Simulation summary

We ran r2SCAN on tetragonal ZrSiS (zirconium silicon sulfide) (P4/nmm, No. 129) and found that its interband ε2 at 0.5 eV is 38, its interband ε2 at 0.75 eV is 8.5, its interband ε2 at 1 eV is 6.4, its interband ε2 at 1.25 eV is 8.1, its interband ε2 at 1.5 eV is 14 and its interband ε2 at 2 eV is 14. When monoclinic Ag₂BaSiSe₂S₂ (C2, No. 5) is calculated with r²SCAN and r²SCAN+rVV10, the maximum Pockels coefficient r_max is 5.29 pm/V, the maximum electro-optic figure of merit n³r is 78.8 pm/V and the highest n³r normalized by the relative permittivity in the field direction is 6.04 pm/V. When orthorhombic CdHg₂Se₂S (Cmc2₁, No. 36) is calculated with r²SCAN+rVV10, the per-atom electron population of the occupied S(3p) states is 5.1 and the centroid of the occupied S 3p PDOS (E_VBM = 0) is -2.66 eV. We ran r2SCAN on rhombohedral ZnAu₄Sc₂Y (R3̄m, No. 166) and found that its absorption cross section per particle volume (C_abs/V) for a small sphere immersed in water, 400 to 700 nm is 26 μm²/μm³ and its absorption cross section per particle volume (C_abs/V) for a small sphere immersed in water, 700 to 1350 nm is 4.0 μm²/μm³. When Al(111) on ScN(001) (rock salt structure) is calculated with r²SCAN+rVV10 with HSE06 band edges, the n-type Schottky barrier height is -0.42 eV. When triclinic RuNi₂Se₄ (P1̄, No. 2) is calculated with r2SCAN, the N_3d(EF) of Ni in states/(eV·Ni atom) is 0.69, the N_4d(EF) of Ru in states/(eV·Ru atom) is 0.82 and the N_4p(EF) of Se in states/(eV·Se atom) is 0.35. When rhombohedral ZnP₂ (zinc diphosphide) (R3m, No. 160) is calculated with MS2, the calculated energy gap is 0.00 eV. As measured, ZnP2 (black modification (type 2)) has a band gap of 1.6 eV (single crystal, 2 K, from C exciton series, E parallel to c). When monoclinic Co₂CaCl₆ (C2/m, No. 12) is calculated with HSE06, the calculated min. direct gap is 4.49 eV. We ran r²SCAN+rVV10 on Al(111) [Fm3̄m]/Ti₂AlC(0001) [P6₃/mmc] and found that its work of separation is 3.67 J/m2, its shortest distance across the interface is 2.63 Å and its ΔΦ (film relative to the substrate) is -0.723 eV. When HfTa2C3 (Immm) is calculated with r2SCAN, the calculated energy gap is 0.00 eV. We ran HSE06 on rhombohedral Ga₃Zn₇Cs₄Sb₁₃ (R3c, No. 161) and found that its calculated min. direct gap is 0.69 eV. We ran r²SCAN with independent particles and HSE06's gap, where absorption reaches 1 per μm on bixbyite scandia (gap: HSE06, wavelength: 589, thickness: 500) (remark: 0.56 eV above the gap) and found that its photon energy at which the absorption coefficient reaches 1 μm⁻¹ is 6.29 eV. We ran r²SCAN+SOC on holes in LuTe3 (Cmcm) (remark: The undoped crystal's own electrons and holes change the coefficient by 10 μV/K or more up to 10²⁰ per cm³ at 300 K, up to 10²¹ at 600 K and up to 10²¹ at 900 K, and the second set's often at heavier doping and lower temperature too. Those values, of which some even have their sign reversed, hang on the overlap, and on giving electrons and holes the same relaxation time. r2SCAN can close a real gap) and found that its thermoelectric power (TEP) at 300 K with doping of 1e+18 per cubic centimetre is -4 μV/K and its thermoelectric power (TEP) at 300 K with doping of 1e+19 per cubic centimetre is -4 μV/K. We ran r2SCAN on orthorhombic AlPtNbTi (Pmmm, No. 47) and found that its R(450 nm) is 51 %, its R(550 nm) is 52 %, its R(633 nm) is 59 % and its R(650 nm) is 61 %. When monoclinic FeAs₃O₉ (Cc, No. 9) (temperature: 600 K) is calculated with r²SCAN+U, the percentage ratio of third-order to harmonic forces under classical thermal sampling is 22, the percent 4-phonon contribution to τ⁻¹ of heat-carrying phonons is 40 and the percentage contribution of tunneling to thermal conductivity is 52. When orthorhombic CdSeO₄ (cadmium selenate) (Pmn2₁, No. 31) is calculated with r2SCAN, the compression modulus is 58 GPa. When ScCuIn (F-43m) (on the lattice of ScZnIn) is calculated with PBEsol, the electron-phonon interaction constant lambda is 0.602 and the electronic mean free path at T = 300 K is 3.042 nm. When 4H-SnS2 (P63mc) is calculated with r²SCAN+rVV10 and r²SCAN, the elastic constant C11 is 135 GPa, the elastic constant C12 is 35.8 GPa, the elastic constant C13 is 11.0 GPa, the elastic constant C33 is 28.5 GPa and the elastic constant C44 is 9.6 GPa. We ran r²SCAN shifted to the HSE06 gap on tetragonal PdPm₂RaO₅ (P4/mbm, No. 127) and found that its no(589 nm) is 2.20 and its index of refraction along c at a wavelength of 589 nm is 2.28. We ran vdW-DF-cx on wurtzite beryllia (remark: without LO-TO splitting) and found that its highest Γ-point phonon frequency is 868 cm⁻¹. Experimentally, BeO (P63mc) has a highest zone-centre phonon of 1097 cm⁻¹ (bromellite, Raman). We ran r2SCAN on orthorhombic GaBiO₄ (Cmmm, No. 65) and found that its per-atom electron population of the occupied Bi(6s) states is 1.0, its centre of gravity of the occupied Bi 6s states with respect to the Fermi energy is -9.24 eV, its per-atom electron population of the occupied Bi(6p) states is 1.1, its centre of gravity of the occupied Bi 6p states with respect to the Fermi energy is -4.35 eV, its per-atom electron population of the occupied Ga(4s) states is 0.5 and its centre of gravity of the occupied Ga 4s states with respect to the Fermi energy is -5.85 eV. We ran r2SCAN on monoclinic Al₃Ni₂MgLa₂ (Cm, No. 8) (remark: metallic, and in good metals electrons carry most of the heat) and found that its ratio of bulk modulus to shear modulus is 2.14, its longitudinal elastic wave velocity (vl) is 4.60 km s⁻¹, its sound velocity vT (shear mode) is 2.47 km s⁻¹, its average sound velocity is 2.76 km s⁻¹, its Debye temperature θD is 301 K and its lower limit of lattice thermal conductivity is 0.71 W/m·K. When trigonal PdLaSbO₆ (P312, No. 149) is calculated with r2SCAN, the magnitude of CQ(Sb) is 63.0 MHz, the highest Sb NQR frequency is 18.9 MHz, the principal EFG component Vzz at the O site is -11.0 ×10²¹ V/m², the asymmetry parameter η of the O EFG tensor is 0.74, the magnitude of CQ(O) is 6.79 MHz and the highest O NQR frequency is 1.88 MHz. We ran r2SCAN on orthorhombic AlCuNa₂F₇ (Imma, No. 74) and found that its ΔE_hull is 19 meV/atom, its crystal binding energy relative to isolated atoms is 4.45 eV/atom and its density ρ is 3.44 g/cm³.